1. CoRhMnSi [F$\bar{4}$3m, No. 216], -1% biaxial strain in the (001) plane: HSE12 D(E) averaged from about 0.2 eV below to about 0.2 eV above E$_F$ 0.211 states/eV per atom, DOS spin polarization near E$_F$ 50.73 %, highest spin moment of any atom 3.848 μ_B
2. Ru$_2$SrP$_2$ [I4/mmm, No. 139], dilute Cu solute: r2SCAN (remark: it replaces Ru; with a chemical potential of -1.13 eV for the replaced atom) ΔH$_{sol}$ (elemental solute reference) 0.54 eV
3. As$_2$Te$_5$ [C2/m, No. 12]: r²SCAN+rVV10 shear modulus μ 16.0 GPa, Young's modulus 39.5 GPa, lateral contraction ratio ν 0.24, mass per unit volume 6.00 g cm⁻³, bulk modulus (K) 19.6 GPa, elastic anisotropy index Aᵁ 3.3
4. AuZnF$_6$ [P2$_1$/c, No. 14], at 300 K: r2SCAN upper cut-off frequency enclosing 50% of the integrated spectral thermal conductivity κ(ω) 43 cm-1, upper cut-off frequency enclosing 90% of the integrated spectral thermal conductivity κ(ω) 90 cm-1